{"formula": "Ti2HfSiC4", "sg": "P3m1", "xc": "HSE", "theoretical band gap [eV]": 1.4}
{"formula": "VF2", "sg": "Pnma", "xc": "r²SCAN+U", "theoretical band gap [eV]": 2.6}
{"formula": "In2CdSiO6", "sg": "R3", "case": "ordered, space group R3, 62% unlike pairs", "xc": "mBJ", "theoretical band gap [eV]": 3.2}
{"formula": "V8NbZr3", "sg": "R3m", "xc": "r²SCAN", "theoretical band gap [eV]": 0.0}
{"formula": "SnFeLaN", "sg": "P4/nmm", "case": "magnetic moments reversed on every other (001) plane", "xc": "HSE", "theoretical band gap [eV]": 0.0}
{"formula": "NiLaGe2", "sg": "Cmcm", "xc": "LDA", "theoretical band gap [eV]": 0.0}
{"formula": "SO3", "sg": "Ama2", "xc": "r²SCAN+rVV10", "theoretical band gap [eV]": 5.3}
{"formula": "GaPt3Mg2Ce3", "sg": "Amm2", "xc": "r²SCAN", "theoretical band gap [eV]": 0.0}